DFT results

crystal, theory, interfacial spacing d [Å]
Ir(001) on CaO(001) (rock salt structure), r2SCAN+rVV10, 2.50
Zr-terminated SrZrO3(010)/Ir(111) interface, r2SCAN+rVV10, 2.15
KCl(001)/Ca(111) interface, r2SCAN+rVV10, 3.36
RuSi(110)/Ni(001) interface, r2SCAN+rVV10, 1.78